Formula	Space group	System	Method	Result
Au1 Cu1 Pd2 Sc4	R-3m, No. 166	-	r2SCAN meta-GGA	main component Vzz of the EFG tensor at Pd -0.04 ×10²¹ V/m²; main component Vzz of the EFG tensor at Cu 0.32 ×10²¹ V/m²; EFG asymmetry (Cu) 0.00; magnitude of e²qQ/h at the Cu site 1.69 MHz; highest NQR transition frequency for Cu 0.843 MHz
Pb3O4(100) [Pbam] on top of Ge3N4(10-10) [P31c]	-	-	r²SCAN+rVV10	W_sep 1.77 J/m²; minimum interfacial distance 1.41 Å; interfacial dipole shift -1.42 eV
Fe6 Pd1 Pt1	Cm, No. 8	-	r2SCAN meta-GGA	net spin moment 2.31 μB per atom
CdZn3Se4	P-43m	-	r2SCAN meta-GGA	bandgap temperature coefficient dE_g/dT at 300 K -0.37 meV/K; zero-point motion correction to the bandgap -72 meV; total bandgap shift (zero-point + thermal) at 300 K -150 meV; change in band gap from 0 to 300 K -78 meV; mean ε∞ 6.50
Cs2 Ga1 Sb2	Pnma, No. 62	-	r²SCAN+rVV10	RMS atomic displacement (Sb, a axis, 298 K) 0.134 Å; root-mean-square displacement of antimony atoms along b at 298 K 0.177 Å; square root of the c-axis mean-square displacement (MSD) of Sb at 298 K 0.127 Å
Au1 Ru1 Sc2	Fm-3m, No. 225	-	r2SCAN meta-GGA	imaginary dielectric function ε2 (interband only) at 0.5 eV 57; imaginary dielectric function ε2 (interband only) at 0.75 eV 54; imaginary dielectric function ε2 (interband only) at 1 eV 30; imaginary dielectric function ε2 (interband only) at 1.25 eV 15; imaginary dielectric function ε2 (interband only) at 1.5 eV 10; imaginary dielectric function ε2 (interband only) at 2 eV 9.4
La2 O1 S2	Pnma, No. 62	-	r2SCAN meta-GGA	shortest La–O distance 2.37 Å; shortest La–S distance 2.88 Å
La1 Lu1 P1 S1	R3m, No. 160	-	optB88-vdW	average volume per atom 23.3 Å³/atom
As1 B5 N3 P1	Imm2, No. 44	-	DFT (PBEsol)	frequency of the lowest Γ-point optical mode (negative values denote imaginary frequencies) 163.6 1/cm
Hg2SnSiAs4	I-4	-1% biaxial strain in the (001) plane	DFT (PBEsol)	frequency of the lowest Γ-point optical mode (negative values denote imaginary frequencies) 22.74 1/cm
nickel(II) niobate	P4_2/mnm, No. 136	-	r²SCAN+U	axial strain εa (%) at a volume strain of 1% 0.41; Δc/c (%) per 1% ΔV/V 0.19
diiron trioxide	Pna2_1, No. 33	600 K	r²SCAN+U	frequency at 50% cumulative lattice thermal conductivity for 100 nm grains 68 1/cm; frequency at 90% cumulative lattice thermal conductivity for 100 nm grains 236 1/cm